Computed values

| compound | symmetry | method | result |
|---|---|---|---|
| CaClNSr | P-3m1 | PET-OMat-S (machine-learned potential) | conventional cell volume 171.4 Å³; number of formula units Z 2 |
| AlN5Sc4 | C2/m | DFT-PBE | conventional cell volume 218.6 Å³; number of formula units Z 2; volume per atom 10.93 Å³ |
| SrMg2N2 | P-3m1 | DFT (r2SCAN) | conventional cell volume (Z = 1) 71.70 Å³ |
| O11U6 | Cm | r²SCAN+U | conventional cell volume (34 atoms) 504.6 Å³ |